Calculated properties

With r²SCAN, we obtain for CrPd9Bi2 (P4/mmm) a states at the Fermi level of 0.53 per eV per atom.
With r²SCAN, we obtain for Y2Mg3Au9 (C222) a states at the Fermi level of 0.39 per eV per atom.
Calculations on La3Zn2Al9 (Immm) with r²SCAN yield a states at the Fermi level of 0.28 per eV per atom.
With r²SCAN+rVV10, we obtain for Yb3SbIBr2 (P4/mmm) a states at the Fermi level of 0.10 per eV per atom.
Calculations on MoCr2Pt8 (C2/m) with r²SCAN yield a states at the Fermi level of 0.84 per eV per atom.
Calculations on NiPd4Cu4 (I4/mmm) with r²SCAN yield a states at the Fermi level of 0.42 per eV per atom.
Calculations on La8Cu2Al (C2/m) with r²SCAN yield a states at the Fermi level of 0.76 per eV per atom.
With r²SCAN, we obtain for Y6Sc2Al (P42/mnm) a states at the Fermi level of 1.00 per eV per atom.
With r²SCAN, we obtain for Hf2MnCo2Al5 (P4/mbm) a states at the Fermi level of 0.44 per eV per atom.
Calculations on Mg2CoGe (P63/mmc) with r²SCAN yield a states at the Fermi level of 0.27 per eV per atom.
Calculations on LaAg2In2 (I4/mmm) with r²SCAN yield a states at the Fermi level of 0.53 per eV per atom.
Calculations on Ba2Mg12Au7 (P-6) with r²SCAN yield a states at the Fermi level of 0.44 per eV per atom.